Computed values

* Ru2PtGa4 (I4/mmm): DFT (r2SCAN) n(Ru 4d) per atom summed over filled states 7.6, Ru 4d-band center vs. EF (occupied states) -2.63 eV, n(Pt 5d) per atom summed over filled states 8.9, Pt 5d-band center vs. EF (occupied states) -4.64 eV, n(Ga 4s) per atom summed over filled states 1.0, Ga 4s-band center vs. EF (occupied states) -7.85 eV
* La₂VAgN (P4/mmm): DFT (r2SCAN) PDOS(EF) of lanthanum 5d orbitals per eV per atom of La 0.60, PDOS(EF) of lanthanum 4f orbitals per eV per atom of La 0.065, PDOS(EF) of vanadium 3d orbitals per eV per atom of V 0.54, PDOS(EF) of silver 4d orbitals per eV per atom of Ag 0.073, PDOS(EF) of nitrogen 2p orbitals per eV per atom of N 0.030
* CsNaPdH₂ (I4mm): DFT (r2SCAN) formation energy per atom -0.24 eV per atom
* CuGePS (R3m): DFT-PBEsol elastic constant C33 178.1 GPa, elastic constant C44 39.91 GPa, Poisson's ratio (Hill) 0.299, longitudinal wave velocity of the polycrystalline aggregate 5.647 km/s, polycrystalline transverse sound velocity 3.022 km/s, Debye temperature (elastic) 380.4 K
* Rb₂SeI₄ (I4/mmm): r2SCAN+rVV10 electron effective mass m* 0.51 m_0
* TiMnCoSi (F4̄3m): DFT (r2SCAN) highest polar LO phonon frequency 431 cm⁻¹
* Ba₂MnSnTe₅ (Cmc2₁): r2SCAN+rVV10 n(Ba 5p) per atom summed over filled states 6.0, Ba 5p-band center vs. EF (occupied states) -13.11 eV, n(Mn 3d) per atom summed over filled states 5.4, Mn 3d-band center vs. EF (occupied states) -3.04 eV, n(Sn 5s) per atom summed over filled states 1.4, Sn 5s-band center vs. EF (occupied states) -8.15 eV
* TiFeNi₂ (I4/mmm): optB86b-vdW formation energy per atom -0.33 eV per atom